Calculated properties

Within PBE0, LuInO3 (#185) is found to have a net spin moment of 0.0 μ_B/atom.